DFT results

formula; symmetry; system; functional; remark; result
AlBe₄NO₄; Imm2; -; r²SCAN; -; calculated electronic band gap 4.49 eV
calcite-type iron carbonate; -; -; B3LYP; -; ion-clamped dielectric constant 3.23
HfIr₆Nb; P4/mmm; -; r²SCAN; -; "N(E_F) including spin-orbit coupling 0.48 per eV per atom; cohesive energy E_c including the spin-orbit interaction 7.11 eV atom⁻¹"
HfRuP; P-62m; -; r²SCAN; -; ρ(300 K) for 8 nm × 8 nm wire from r2SCAN 90.3 μΩ cm
Sr3As4; Fdd2; neutral As vacancy, site 16b at 0.09 0.5 0.0, As-rich; r²SCAN+rVV10; -; "unrelaxed defect formation energy 1.80 eV; net magnetic moment change Δμ 1 μB"
Mo2Fe3Ni; P63/mmc; -; r²SCAN; -; "average partial charge on molybdenum by Bader partitioning 0.40 e; average partial charge on iron by Bader partitioning -0.08 e; average partial charge on nickel by Bader partitioning -0.56 e"
CoGeHo; Pnma; -; r²SCAN; metallic, and in good metals electrons carry most of the heat; "Pugh's ductility index (B/G) 1.41; v_l 4.21 km/s; shear-wave speed c_s 2.54 km/s; average sound velocity 2.81 km/s; θ_D 323 K; minimum lattice thermal conductivity 0.77 W/mK"
MgGa2Te4; I-4; -; HSE06 + SOC; -; "S_a (undoped, 900 K) -190 μV/K; intrinsic c-axis thermopower at 900 K -110 μV/K"
V2Ru5Ge; Pbam; -; r²SCAN; -; "Ge quadrupolar coupling constant C_Q (absolute value) 26.4 MHz; Ge NQR frequency ν_NQR (highest line) 4.40 MHz"
La₂O₉SiTi₂; C2/m; positive charge carriers (holes); HSE06 + SOC; -; "S at carrier concentration 1e+18 cm⁻³ and T = 300 K 673 μV/K; S at carrier concentration 1e+19 cm⁻³ and T = 300 K 474 μV/K; S at carrier concentration 1e+20 cm⁻³ and T = 300 K 276 μV/K; S at carrier concentration 1e+21 cm⁻³ and T = 300 K 82 μV/K"
AuIn₂Zr₃; P4/mmm; -; r²SCAN; -; calculated electronic band gap 0.00 eV
BMnNaO₃; C2/c; -; r²SCAN+U; -; "average Bader volume of Na 8.3 Å3; average Bader volume of Mn 9.9 Å3; average Bader volume of B 1.6 Å3; average Bader volume of O 15.0 Å3"
SrZr4(PO4)6; R-3; N on O's site, site 18f at 0.0 0.18 0.09; r²SCAN with HSE06 band edges; -; "ZPL of the conduction-band-to-defect transition (initial charge state 0) 3.71 eV; structural relaxation energy after a defect of charge 0 captures an electron 1.59 eV; mean phonon energy E_ph for capture of an electron by the 0 charge state 80 meV; lower limit of the Huang-Rhys parameter for electron capture at q = 0 20.0; emission maximum assuming radiative electron capture by a center of charge 0 2.12 eV"
CsI₆In₂Np; R3; -; r²SCAN+U; -; "E_VBM − E_VBM(opposite spin) 0.07 eV; E_CBM(opposite spin) − E_CBM 0.70 eV"
Cs2NpBr6; Fm-3m; -; r²SCAN+rVV10; -; "distance to the convex hull 0.0 meV per atom; E_coh 3.65 eV atom⁻¹; mass per unit volume 4.94 g/cm³"
GaO₅ScSr₂; Cmc2₁; -; HSE06; -; calculated electronic band gap 4.93 eV